First-principles data

compound & space group & method & cell volume V (Z = 4) [Å³] \\
\hline
barium zirconium selenide BaZrSe3 & Pnma & DFT (r2SCAN) & 558.3 \\